Calculated properties

With r2SCAN shifted to the HSE06 gap, we obtain for monoclinic Li₂SmSbSe₄ in P2/m (remark: 4f levels left out) a theoretical onset above band gap of 0.66 eV, an onset of direct absorption at 10 per μm of 2.68 eV, a direct absorption at 589 nm of 0.42 per μm and an efficiency of an ideal solar cell 0.5 μm thick by direct absorption of 12.2 %.
Calculations on tetragonal Zr₂CoPt₃Si₄ in P-4m2 with r2SCAN yield a net moment of 0.00 μB/atom.